H4CuO2Cl2 in C2/m; rSCAN (remark: not the ground state); total magnetic moment 1.00 μB/formula unit
SrCa3Sb2O in Imm2; r2SCAN; total magnetic moment 0.00 μB/formula unit
CaTi4Se8 in R-3m; r2SCAN; total magnetic moment 0.00 μB/formula unit
dizirconium carbide (Zr2C) in P-3m1; r2SCAN+rVV10; total magnetic moment 0.00 μB/formula unit
layered perovskite dipotassium tetrafluorozincate; r2SCAN+rVV10; total magnetic moment 0.00 μB/formula unit
lead indium tantalate (Pb2InTaO6) in R3; HSE06; total magnetic moment 0.00 μB/formula unit
C15 YbIr2; PBE; total magnetic moment 0.25 μB/formula unit
CoPtNi in Imm2; PBEsol; total magnetic moment 2.82 μB/formula unit